Computed values

Q: What does DFT-r2SCAN give for a (100)-oriented surface of BaPdAuIn2 (P4/nmm, #129) (top layer BaPdAuIn2, then BaPdAuIn2)?
A: The vacuum work function is 3.50 eV.

Task: estimate the DFT-r2SCAN result for a (100)-oriented surface of Co4Al3Si (P4/mmm, #123) (top layer 4 Co, then Al3Si).
Answer: vacuum work function 4.25 eV

Q: What does DFT-r2SCAN give for a (001)-oriented surface of Cu2V6O15 (P-1, #2) (top layer 2 O, then 2 V)?
A: The vacuum work function is 8.14 eV.

Task: estimate the HSEsol+SOC result for a (110)-oriented surface of Ta5Ru (P4/mmm, #123) (4.5 Å slab).
Answer: vacuum work function 4.65 eV

Task: estimate the DFT-r2SCAN result for a (0001)-oriented surface of CaCu5-type SrPt5 (top layer SrPt2, then 3 Pt).
Answer: vacuum work function 4.26 eV

Task: estimate the r2SCAN+rVV10 result for a (100)-oriented surface of SrRhBi2 (P4/nmm, #129).
Answer: vacuum work function 3.58 eV

Q: What does DFT-r2SCAN give for a (110)-oriented surface of WGe2 (I4/mmm, #139)?
A: The vacuum work function is 4.31 eV.

Q: What does r2SCAN+SOC give for a (100)-oriented surface of ordered Hf0.5Zr0.5TiAs (I4mm, #107) (7.5 Å slab)?
A: The vacuum work function is 3.78 eV.